Computed values

r²SCAN gives Ca1 O4 Tl1 V1 in Pnma, #62 a flatness of the equilibrium shape of 1.34.